First-principles data

We ran PBEsol, quasi-harmonic to first order, at constant pressure, with the electrons' part, if any on xenotime erbium phosphate (ErPO4) and found that its isobaric heat capacity C_p at 300 K (PBEsol) is 100.8 J/(mol K).
We ran r²SCAN, harmonic on ordered Ba0.75Ca0.25Tb2PdO5 (space group I4, #79) and found that its r2SCAN ratio of the top to the bottom of the first phonon gap (1 if gapless) is 1.24, its zero-point energy (r2SCAN) is 52.6 meV/atom and its vibrational entropy S_vib at 298 K (r2SCAN) is 226.8 J/(mol K).
We ran r²SCAN, harmonic, at constant volume on LuAgMgS3 (space group P3m1) and found that its isochoric heat capacity at 298 K from r2SCAN harmonic lattice dynamics is 138.6 J/(mol K).
We ran a learned potential, harmonic, on a structure that the potential relaxed and DFT didn't on calcium magnesium silver germanide (CaMg4Ag2Ge2) (space group P4/mmm, #123) (element: Ca) and found that its upper-to-lower edge frequency ratio of the lowest phonon band gap (machine-learning potential, 1 if no gap) is 1, its zero-point energy from a machine-learned potential is 29.6 meV/atom, its harmonic lattice entropy at 298 K from ML force field phonons is 315.0 J/(mol K), its Ca phonon band center (MLIP) is 129 cm^-1 and its √⟨u²⟩ per Cartesian direction for Ca at T = 298 K (machine-learned force field) is 0.115 Å.
We ran PET-OMAD-S (machine-learned potential) on Al2NP (space group R3m, #160) and found that its S_298.15 is 66.80 J/(mol K).
When potassium lead mercury sulfide (K2Pb2Hg4S7) (space group P-421m, #113) (element: K) is calculated with a learned potential, harmonic, at constant volume, on a structure that the potential relaxed and DFT didn't, the constant-volume heat capacity C_V at 298 K (MLIP, harmonic approximation) is 357 J/(mol K).
When lithium copper germanide (Li2CuGe) (space group F-43m, #216) is calculated with PET-OMAD-S (machine-learned potential), the lowest Γ-point phonon frequency excluding acoustic modes (imaginary reported as negative) is 159.3 cm^-1, the average linear thermal expansion coefficient at 300 K is 22.60 ×10⁻⁶ K⁻¹, the mean Gruneisen parameter ⟨γ⟩ (300 K) is 1.547, the C_p at 300 K is 89.68 J/(mol K) and the S_298.15 is 105.40 J/(mol K).
When mercury aluminum telluride (HgAl2Te4) (space group I-4, #82) is calculated with DFT-PBEsol, the lowest Γ-point phonon frequency excluding acoustic modes (imaginary reported as negative) is 41.98 cm^-1, the average linear thermal expansion coefficient at 300 K is 8.806 ×10⁻⁶ K⁻¹, the mean Gruneisen parameter ⟨γ⟩ (300 K) is 0.648, the C_p at 300 K is 165.76 J/(mol K) and the S_298.15 is 294.91 J/(mol K).
When defect chalcopyrite cadmium indium selenide (CdIn2Se4) (space group I-4, #82) is calculated with DFT-PBEsol, the lowest Γ-point phonon frequency excluding acoustic modes (imaginary reported as negative) is 57.02 cm^-1, the average linear thermal expansion coefficient at 300 K is 9.322 ×10⁻⁶ K⁻¹, the mean Gruneisen parameter ⟨γ⟩ (300 K) is 0.579, the C_p at 300 K is 168.70 J/(mol K) and the S_298.15 is 291.90 J/(mol K).
We ran r²SCAN, harmonic, at constant volume on KCdP (space group P-6m2) (element: K) and found that its isochoric heat capacity at 298 K from r2SCAN harmonic lattice dynamics is 71.1 J/(mol K).
When ordered CaGa0.5Al0.5Si (space group Imm2, #44) is calculated with PBEsol, harmonic, at constant volume, the vibrational heat capacity at 298 K from PBEsol harmonic phonon calculations is 68.1 J/(mol K).
When BAlSb2 (space group R3m, #160) is calculated with DFT-PBEsol, the S_298.15 is 112.64 J/(mol K).